LaRe2B2 (I4/mmm) was studied in PET-OMat-S (machine-learned potential), where its cell volume V equals 173.3 Å³, its number of formula units Z equals 2 and its volume per atom equals 17.33 Å³.

SrYZn2Ga2 (P-3m1) was studied in DFT-HSE06, where its volume of the unit cell equals 136.9 Å³ and its number of formula units Z equals 1.

DyCuS2 (R-3m) was studied in rev-vdW-DF2, where its unit cell volume (hexagonal axes) equals 225.2 Å³ and its number of atoms in the cell equals 12.

Within vdW-DF-cx, perfluoromethane (C2/c) is found to have a unit cell volume (Z = 4) of 254.1 Å³.

W4Si3Ge5 (Imm2) was studied in DFT-r2SCAN, where its unit-cell volume equals 346.5 Å³ and its number of atoms in the cell equals 24.

CuNiO2 (Pmmm) was studied in DFT-PBEsol, where its unit cell volume equals 35.67 Å³ and its number of atoms in the cell equals 4.

Cu2InGaTe4 (I-4) was studied in HSE06+D3, where its volume of the unit cell equals 441.4 Å³, its number of formula units Z equals 2 and its volume per atom equals 27.59 Å³.

Cu2Sn3ZnO6 (P4mm) was studied in r2SCAN+rVV10, where its conventional cell volume (12 atoms) equals 172.5 Å³.

Within DFT-HSE06, KNa3I4 (Cmmm) is found to have a volume of the conventional unit cell of 590.6 Å³, a number of formula units Z of 2 and a volume per atom of 36.91 Å³.

CaMo (Cmcm) was studied in DFT-r2SCAN, where its volume of the unit cell (Z = 80) equals 4659 Å³ and its volume per atom equals 29.12 Å³.

Ti10CSb6 (P-31m) was studied in DFT-r2SCAN, where its volume of the unit cell (Z = 1) equals 299.5 Å³.

Within r2SCAN+SOC, Pb3ZnSeTe3 (Amm2) is found to have a unit cell volume (Z = 2) of 532.0 Å³ and a volume per atom of 33.25 Å³.